{"formula": "a-Al₅₀N₅₀", "case": "Mg-on-Al substitution, averaged over sites, EF = E_VBM, μ_Mg from hcp Mg and μ_Al from fcc Al", "xc": "r2SCAN", "remark": "the same calculation in HSE06 failed its lab check in oxides; a learned potential made the glass", "defect formation enthalpy in charge state 0 [eV]": 2.41, "defect formation enthalpy in charge state -1 [eV]": 2.78}
{"formula": "a-O₇₁.₄₃Ta₂₈.₅₇", "case": "Se-on-O substitution, mean over defect sites, Fermi level at the valence band maximum, relative to trigonal Se and gas-phase O₂ molecules", "xc": "r2SCAN", "remark": "the same calculation in HSE06 failed its lab check; a learned potential made the glass", "defect formation enthalpy in charge state +2 [eV]": 0.60, "defect formation enthalpy in charge state +1 [eV]": 2.90, "defect formation enthalpy in charge state 0 [eV]": 4.46, "defect formation enthalpy in charge state -1 [eV]": 8.16}
{"formula": "a-Si₄₀N₄₀O₂₀", "case": "H interstitial defect, averaged over sites, EF = E_VBM, relative to H₂ molecules", "xc": "HSE06", "remark": "this method failed its lab check in oxides; a learned potential made the glass; the carrier often lies away from the defect", "defect formation enthalpy in charge state 0 [eV]": 1.12}
{"formula": "amorphous LaAlO3", "case": "interstitial Na, mean over sites, Fermi level at the valence band's top, against bcc Na", "xc": "r2SCAN", "remark": "the same calculation in HSE06 failed its lab check; a learned potential made the glass", "defect formation enthalpy in charge state +1 [eV]": -2.65, "defect formation enthalpy in charge state 0 [eV]": 1.25}
{"formula": "amorphous InGaZnO (atomic ratio In:Ga:Zn:O = 14.3:14.3:14.3:57.1)", "case": "Cd incorporated on the Zn site, mean over sites, Fermi level at the valence band's top, against hcp Cd and hcp Zn", "xc": "r2SCAN", "remark": "the same calculation in HSE06 failed its lab check; a learned potential made the glass", "defect formation enthalpy in charge state +1 [eV]": 1.07, "defect formation enthalpy in charge state 0 [eV]": 1.01}
{"formula": "a-O₆₀In₄₀", "case": "C-on-O substitution, mean of the sampled sites, Fermi energy at the valence band edge, μC from graphite, other μ from molecular O₂", "xc": "r2SCAN", "remark": "the same calculation in HSE06 failed its lab check; a learned potential made the glass", "defect formation enthalpy in charge state -1 [eV]": 8.87, "defect formation enthalpy in charge state -2 [eV]": 10.80}
{"formula": "a-O₆₀Ga₄₀", "case": "P-on-Ga substitution, ⟨E_f⟩ over sites, EF = 0 relative to VBM, elemental references b-P (black) and α-Ga", "xc": "r2SCAN", "remark": "the same calculation in HSE06 failed its lab check; a learned potential made the glass", "defect formation enthalpy in charge state +2 [eV]": -3.66, "defect formation enthalpy in charge state 0 [eV]": 1.53, "defect formation enthalpy in charge state -1 [eV]": 5.45}